First-principles data

| crystal | symmetry | functional | result |
|---|---|---|---|
| 2H-WTe2 | P6_3/mmc, No. 194 | r2SCAN+D4 | unit cell volume 160.1 Å³; number of atoms in the cell 6 |
| rhombohedral Au2Hf3C2 | R-3m, No. 166 | r2SCAN | unit cell volume (hexagonal axes) 329.1 Å³; number of atoms in the cell 21; volume per atom 15.67 Å³ |
| monoclinic HgCd2Se2Te | Cm, No. 8 | HSE06 | unit-cell volume (Z = 2) 373.9 Å³; volume per atom 31.16 Å³ |
| V2Nb3N5 | P-6m2 | mBEEF | unit cell volume (Z = 1) 98.61 Å³ |
| trigonal Sn2Hg4S5Te | P3m1, No. 156 | r2SCAN | volume of the conventional unit cell 277.4 Å³; number of formula units Z 1; volume per atom 23.11 Å³ |
| AlB2-type Ga2Ba | - | r2SCAN | unit cell volume (3 atoms) 86.61 Å³ |
| cubic In2Ni | Fm-3m, No. 225 | r2SCAN+rVV10 | unit cell volume (Z = 4) 230.9 Å³ |
| InGa2AlP4 | P3m1 | PET-OMat-S+D3(BJ) (machine-learned potential) | conventional cell volume 172.0 Å³; number of atoms in the cell 8 |
| monoclinic Y2O4 | C2/m, No. 12 | r2SCANh | unit cell volume 148.7 Å³; number of formula units Z 2; volume per atom 12.39 Å³ |
| InAlSn2 | P4/mmm | SCAN | unit cell volume (4 atoms) 98.60 Å³ |
| trigonal Sn6Co5Au | P-3m1, No. 164 | PBEsol | unit-cell volume 208.7 Å³; number of formula units Z 1 |
| B5N3PAs | Imm2 | PBEsol | unit cell volume 165.4 Å³; number of formula units Z 2 |
| hexagonal SnNaN | P6_3mc, No. 186 | revPBE | unit cell volume 110.4 Å³; number of atoms in the cell 6 |
| orthorhombic WCo2Ge2 | Fmmm, No. 69 | r2SCAN | volume of the unit cell 265.1 Å³; number of atoms in the cell 20 |
| orthorhombic MnCu2GeO4 | C222, No. 21 | r2SCAN+U | unit-cell volume 234.1 Å³; number of formula units Z 2 |
| hexagonal ordered Sn0.5Ge0.5 | P6_3mc, No. 186 | r2SCAN | volume of the unit cell (4 atoms) 114.9 Å³; volume per atom 28.73 Å³ |
| tetragonal Mn3V2Ti | P4/mmm, No. 123 | PBEsol | volume of the unit cell (6 atoms) 71.03 Å³ |
| orthorhombic AgFrS | Cmcm, No. 63 | PET-MAD-S 1.6 (machine-learned potential) | unit-cell volume (12 atoms) 436.1 Å³ |
| monoclinic RuNb4 | C2/m, No. 12 | r2SCAN | cell volume 170.1 Å³; number of atoms in the cell 10 |
| Cd2Zn3STe4 | R3m | PET-MAD-S 1.6 (machine-learned potential) | conventional cell volume (hexagonal axes) 874.7 Å³; number of formula units Z 3 |
| Be12V | I4/mmm | PBEsol | cell volume V (26 atoms) 216.1 Å³; volume per atom 8.311 Å³ |
| KRa2NpO6 | I4/m | r2SCAN | cell volume (20 atoms) 364.4 Å³; volume per atom 18.22 Å³ |
| HgZn5S6 | P3m1 | revPBE | volume of the conventional unit cell 261.7 Å³; number of atoms in the cell 12 |
| orthorhombic AlBe2AgTe4 | Pmn2_1, No. 31 | r2SCAN+rVV10 | conventional cell volume 417.9 Å³; number of atoms in the cell 16 |
| zinc-blende MoN | - | r2SCAN | volume of the conventional unit cell (8 atoms) 99.48 Å³; volume per atom 12.43 Å³ |
| BaNi2P2 | I4/mmm | vdW-DF | cell volume 193.9 Å³; number of formula units Z 2; volume per atom 19.39 Å³ |
| HfPtSe2Te2 | Pm | PBE+D3(BJ) | unit-cell volume (6 atoms) 146.7 Å³; volume per atom 24.45 Å³ |
| monoclinic RbZnH2Se2O6Br | P2/c, No. 13 | r2SCAN | cell volume V (Z = 2) 424.3 Å³ |
| trigonal NbW2S5Te | P3m1, No. 156 | GFN1-xTB (tight binding) | unit cell volume (Z = 1) 152.4 Å³ |
| HgAlInS2Te2 | C2 | PET-MAD-S 1.6 (machine-learned potential) | unit-cell volume 415.9 Å³; number of formula units Z 2 |
| orthorhombic Y2SrS3 | Immm, No. 71 | r2SCAN-L | volume of the conventional unit cell 271.1 Å³; number of formula units Z 2; volume per atom 22.59 Å³ |
| tetragonal ScSbS | P4/nmm, No. 129 | r2SCAN | conventional cell volume 130.9 Å³; number of formula units Z 2 |